r²SCAN run on RuPd2Al3 (space group P-3m1) finished: magnetization M = 0.0 μ_B/atom
DD-r2SCANH with spin-orbit coupling run on Rb2RaSiS4 (space group I-42m) finished: calculated energy band gap = 4.9 eV
PBEsol+U+V (U and V by linear response) run on Ba4Fe3HfO12 (space group Im-3), element: Fe finished: largest atomic magnetic moment from PBEsol+U+V = 3.18 Bohr magnetons
r²SCAN run on VRe5B3 (space group P2), spin-restricted finished: calculated energy band gap = 0.0 eV
GGA-PBEsol run on TlNb2CTe2 (space group P-3m1) finished: density = 8.87 g/cm³, Fermi-level density of states = 0.32 per eV per atom
vdW-DF2 run on TaW2MoS8 (space group P-6m2), point defect N_S (site 4 of 4), substitution level 1/24 finished: DOS within ~0.4 eV of E_F = 0.189 states/eV per atom
the Bethe-Salpeter equation (on r2SCAN's bands) run on TiClF3 (space group I4mm) finished: lowest singlet exciton binding energy from the Bethe–Salpeter equation = 2.091 eV, energy offset ΔE of the lowest optically bright exciton from the lowest singlet state = 1093 meV, total oscillator strength f_tot of the first bright exciton = 0.24 per nm³, lowest bright exciton oscillator strength for optimally polarised light = 0.4 per nm³, singlet–triplet energy gap ΔE_ST = 143.2 meV
GGA-PBEsol run on YbZn2 (space group Imma) finished: ratio of the largest to the smallest principal resistivity = 1.98, lowest principal resistivity ρ_min at 300 K (phonon scattering only) = 16.12 μΩ cm, resistivity of a square wire of width 8 nm at 300 K = 25.6 μΩ cm, Drude transport lifetime τ_tr at T = 300 K = 13.9 fs, plasma frequency (PBEsol) = 3.99 eV, ρ_ph(77 K) from Ziman's resistivity formula = 4.53 μΩ cm